r2SCAN gives RbZr2(PO4)3 in R-3c (at 300 K) an isochoric heat capacity of 1.86 MJ/(m³ K).
r²SCAN+U gives C4Co3O12Sr in R3 (T/K = 300) an isochoric heat capacity of 2.46 MJ/(m³ K).